First-principles data

At the DFT (PBEsol) level, BeMg4SSe4 in R3m, no. 160 shows a unit cell volume (hexagonal axes) of 704.6 Å³, a number of formula units Z of 3 and a volume per atom of 23.49 Å³.
At the DFT (r2SCAN) level, Ba8As5H in I-4, no. 82 shows a conventional cell volume of 984.5 Å³ and a number of formula units Z of 2.
According to DFT (r2SCAN), Cu2Mg5Zn10Te16 in I-42m, no. 121 has a unit cell volume of 1923 Å³ and a number of formula units Z of 2.
According to optPBE-vdW, TlI in P21/m has a unit cell volume (4 atoms) of 167.5 Å³.
According to DFT (r2SCAN), Tl2Te3 in Cc, no. 9 has a volume of the conventional unit cell (Z = 4) of 729.2 Å³ and a volume per atom of 36.46 Å³.
According to DFT (PBEsol), Na4Ba5Pd5 in Pm, no. 6 has a unit cell volume (14 atoms) of 454.6 Å³ and a volume per atom of 32.47 Å³.
According to PET-MAD-S 1.6 (machine-learned potential), BaMgSeS in Pmm2, no. 25 has a unit cell volume (8 atoms) of 217.9 Å³.
At the SevenNet-l3i5 (machine-learned potential) level, Mg2ZnO3 in Cmc21 shows a volume of the unit cell (24 atoms) of 295.5 Å³.
At the MACE-MPA-0 (machine-learned potential) level, MoWSb2 in P-3m1, no. 164 shows a unit cell volume of 86.56 Å³ and a number of atoms in the cell of 4.
At the SevenNet-l3i5 (machine-learned potential) level, PtCo6CuAl8 in Pmmm, no. 47 shows a cell volume (Z = 1) of 195.6 Å³.
According to DFT (r2SCAN), L10 ZnPd has a unit-cell volume of 27.98 Å³ and a number of atoms in the cell of 2.
According to AM05, In2AlN2As in P3m1, no. 156 has a unit-cell volume (12 atoms) of 212.9 Å³.